Simulation summary

With r2SCAN+D3(BJ), we obtain for In2Ga2AsP3 (C2) a unit cell volume of 370.1 Å³ and a number of formula units Z of 2.

Calculations on IrInSn (Fddd, no. 70) with r2SCAN yield a unit cell volume (Z = 16) of 962.9 Å³.

Calculations on BaSrAg4 (Immm) with HSE06 yield a conventional cell volume of 350.6 Å³ and a number of formula units Z of 2.

With PBEsol+D3(BJ), we obtain for CuInCl4 (C2/m, no. 12) a unit cell volume of 254.5 Å³, a number of atoms in the cell of 12 and a volume per atom of 21.21 Å³.